Au$_{2}$Tm [I4/mmm, no. 139]
functional: DFT-r2SCAN
bulk modulus K: 118 GPa